DFT results

According to r²SCAN, TiV2Mo (F-43m, No. 216) has a unit-cell volume (Z = 4) of 232.9 Å³. At the PBE level, In2AsSb (P3m1) shows a unit-cell volume (4 atoms) of 132.1 Å³. According to r2SCAN+rVV10, YNi4Sn (Cmmm, No. 65) has a unit-cell volume of 178.0 Å³ and a number of formula units Z of 2. At the HSE06 level, ScAgCu4 (F-43m, No. 216) shows a unit-cell volume (24 atoms) of 344.6 Å³ and a volume per atom of 14.36 Å³.